[r²SCAN] MgPd2 in Pnma: resistivity ρa at T = 300 K = 4.1 μΩ·cm, b-axis resistivity at 300 K = 7.4 μΩ·cm, resistivity ρc at T = 300 K = 4.2 μΩ·cm
[AM05] K2Mg2SbP in P2_1/m, m/n superlattice, m = 2, n = 2: enthalpy of formation = -0.62 eV atom⁻¹
[r²SCAN] Ca9B2C4Cl8 in Cmcm: energy separation between the two highest valence bands = 0.00 eV
[r²SCAN] Sc2Pt4GaSi3 in P-4m2: position of the reflectivity dip = 510 nm, reflectivity at the dip wavelength = 42 %
[r²SCAN] TiNbGaN in P-6m2: 3d-projected local density of states at the Fermi level per eV per titanium atom = 1.04, 4d-projected local density of states at the Fermi level per eV per niobium atom = 0.89, 4s-projected local density of states at the Fermi level per eV per gallium atom = 0.036, 4p-projected local density of states at the Fermi level per eV per gallium atom = 0.15, 2p-projected local density of states at the Fermi level per eV per nitrogen atom = 0.099
[r²SCAN] SrNi5Ge3 in Cmcm: Drude plasma frequency = 2.88 eV, root mean square (RMS) electron velocity on the Fermi surface = 3.11 ×10⁵ m/s, product of resistivity and mean free path = 19.8 ×10⁻¹⁶ Ω m², smallest intraband plasma frequency = 2.51 eV, largest principal plasma frequency = 3.33 eV, electrical resistivity times electron mean free path (ρ·λ) for transport along the best axis = 15.6 ×10⁻¹⁶ Ω m²
[r²SCAN] Ti3VGa2C2 in P3m1: bulk modulus B = 158 GPa
[HSE06] MgY2 in I4/mmm, +2.25% biaxial strain in the (100) plane: electronic DOS in a window of about ±0.2 eV centered on the Fermi energy = 0.858 states/eV per atom, mean magnitude of the group velocity on the Fermi surface = 2.948 10⁵ m/s, strain energy = 6.928 meV atom⁻¹, mean biaxial stress (tension positive) = 1.608 GPa
[MACE-MPA-0 (machine-learned potential)] Na2Nb2Se3S in P3m1 (remark: without LO-TO splitting): highest Γ-point phonon frequency = 332 cm^-1
[r²SCAN] Na4Pu3AsS8 in R-3m: total magnetic moment per atom = 0.94 Bohr magnetons per atom
[r2SCAN+rVV10] C18H42N4O4 in P-1: rigidity modulus = 7.4 GPa, elastic modulus (E) = 19.5 GPa, Poisson coefficient = 0.32, ρ = 1.24 g/cc, bulk modulus = 13.5 GPa, universal elastic anisotropy index = 6.7
[r²SCAN] MgAg5 in R32: elastic stiffness constant C11 = 138 GPa, elastic stiffness constant C12 = 84.6 GPa, elastic stiffness constant C13 = 58.4 GPa, elastic stiffness constant C33 = 157 GPa, elastic stiffness constant C44 = 22.4 GPa, elastic stiffness constant C14 = 0.1 GPa
[r²SCAN] Ag6Al5 in Cm: enthalpy of formation = -0.01 eV atom⁻¹
[r²SCAN] In6Ga6PN9As2 in P3m1, far configuration: E_int of the pair (< 0 for attraction) = 0.396 eV
[r²SCAN] Sr6AgAu5 in Cmmm: enthalpy of formation = -0.68 eV atom⁻¹
[r²SCAN] BaEu2PtO5 in P-4b2: ratio of absorption cross-section to particle volume for a small sphere suspended in water at wavelengths of 400 to 700 nm = 2.7 μm²/μm³, ratio of absorption cross-section to particle volume for a small sphere suspended in water at wavelengths of 700 to 1350 nm = 5.4 μm²/μm³
[r2SCAN with HSE06 band edges] Mg2GaPN4 in Pmn2_1, Mg vacancy defect: ZPL (e⁻ capture at q = -1) = 2.14 eV, relaxation energy for electron capture in charge state -1 = 0.68 eV, mean phonon energy of the q → q − 1 electron-capture transition with q = -1 = 84 meV, lower limit on the Huang–Rhys factor for electron capture by a center of charge -1 = 8.1, classical NMP barrier (e⁻ capture, initial charge state -1) = 0.78 eV, emission peak energy for radiative electron capture in charge state -1 = 1.45 eV
[PET-OMat-S (machine-learned potential)] ScRhPt2 in P4/mmm, uniaxial strain ∥ [100]: -2%: lowest q = 0 optical phonon frequency ν_opt (minus sign if imaginary) = 115.2 cm^-1
[r²SCAN] BaPtP in P-6m2: hyperbolic spectral bandwidth Δ(ħω) = 0.76 eV, ⟨ε2^inter⟩ (800–2500 nm) = 11
[r²SCAN] Ca6Pt5 in Immm: DOS(EF) (with SOC) = 0.32 per eV per atom, binding energy per atom relative to free atoms (SOC included) = 4.32 eV atom⁻¹
[r2SCAN+rVV10] TlDyS2 in R-3m: isochoric specific heat capacity (298 K) = 0.219 kJ/(kg K)
[r2SCAN+SOC] Cu4HfTe4 in I-42m, electrons (remark: The undoped crystal's own electrons and holes change the coefficient by 10 μV/K or more up to 10¹⁸ per cm³ at 900 K, and the second set's often at heavier doping and lower temperature too. Those values hang on the gap, and on giving electrons and holes the same relaxation time. r2SCAN usually makes a gap too narrow. HSE06 gives these bands a gap of 1.88 eV): thermopower S with 1e+18 carriers/cm³ at 900 K = -709 μV/K, thermopower S with 1e+19 carriers/cm³ at 900 K = -522 μV/K, thermopower S with 1e+20 carriers/cm³ at 900 K = -325 μV/K, thermopower S with 1e+21 carriers/cm³ at 900 K = -144 μV/K
[r²SCAN] TiNbSi2As2 in P4mm: EF-referenced center of mass of the occupied As 4s partial DOS = -11.03 eV, As 4p electron count per atom (filled states) = 3.5, EF-referenced center of mass of the occupied As 4p partial DOS = -3.28 eV
[r2SCAN+DMFT at 600 K with a fixed double counting, paramagnetic] Sr3Fe2CoZn3As6 in Pmmn, double counting: fixed, bands: r2scan, kelvin: 600: calculated paramagnetic-phase band gap from dynamical mean-field theory = 0.0 eV, DMFT long-time local moment along one axis in the paramagnetic state, maximum over sites = 0.82 μ_B, largest single-axis instantaneous local moment from dynamical mean-field theory = 2.08 μ_B